W2Mo [Cmcm] by LDA => density of states within about 0.2 eV of the Fermi level 0.516 states/eV per atom
ZnLa2 [Cmcm] by optB86b-vdW => density of states within about 0.2 eV of the Fermi level 1.040 states/eV per atom
Pd8Cu [I4/mmm] by r2SCAN+SOC => density of states within about 0.2 eV of the Fermi level 1.482 states/eV per atom
Ru2C [Pnnm], on the lattice of Co2C by HISS => density of states within about 0.2 eV of the Fermi level 0.544 states/eV per atom
Ti2TaVGe2 [Immm] by PBEsol => density of states within about 0.2 eV of the Fermi level 0.556 states/eV per atom
TiHf2TaSi4 [Pmmm], +1.5% [100] uniaxial strain by r²SCAN => density of states within about 0.2 eV of the Fermi level 0.486 states/eV per atom, energy relative to the unstrained cell 1.773 meV/atom, uniaxial stress, positive in tension 2.520 GPa
hcp Mg [P63/mmc], -1.2% uniaxial strain along [11-20] by r2SCAN+D3(BJ) => density of states within about 0.2 eV of the Fermi level 0.352 states/eV per atom, mean Fermi velocity 9.273 10⁵ m/s, Drude plasma energy (mean over directions) 7.359 eV, resistivity times mean free path, ρλ (mean over directions) 10.55 10⁻¹⁶ Ω m², energy relative to the unstrained cell 0.580 meV/atom, uniaxial stress, positive in tension -0.772 GPa
Ni3Au [P6_3/mmc] by HSEsol => density of states within about 0.2 eV of the Fermi level 0.280 states/eV per atom, spin polarisation near the Fermi level -12.24 %, largest spin moment on one atom 0.985 μB
LaTiCu2Ga [I-4m2], using the LaTiIr2Ga cell parameters by MS-PBEl => density of states within about 0.2 eV of the Fermi level 0.862 states/eV per atom
ZrNiAl-type ScRuSi by LDA => density of states within about 0.2 eV of the Fermi level 0.297 states/eV per atom
B2 WMo [Pm-3m], (001) plane strained biaxially by -1% by r²SCAN => density of states within about 0.2 eV of the Fermi level 0.469 states/eV per atom, mean Fermi velocity 6.623 10⁵ m/s, energy relative to the unstrained cell 5.686 meV/atom, mean in-plane stress, positive in tension -5.888 GPa
Ti2Si [Cmcm], on the lattice of Ti2Ga by r²SCAN => density of states within about 0.2 eV of the Fermi level 0.860 states/eV per atom
PrTiGe [P4/nmm], (100) plane strained biaxially by +0.8% by r²SCAN (remark: doubtful) => density of states within about 0.2 eV of the Fermi level 1.096 states/eV per atom, spin polarisation near the Fermi level 22.00 %
Ir3CuAl4 [P2/m] by MVS => density of states within about 0.2 eV of the Fermi level 0.293 states/eV per atom
MoMnFeAl [P4mm], (100) plane strained biaxially by +1.2% by HSE06 => density of states within about 0.2 eV of the Fermi level 0.203 states/eV per atom, mean Fermi velocity 3.963 10⁵ m/s, energy relative to the unstrained cell 5.505 meV/atom, mean in-plane stress, positive in tension 5.727 GPa
rutile iridium dioxide by vdW-DF-cx => density of states within about 0.2 eV of the Fermi level 0.482 states/eV per atom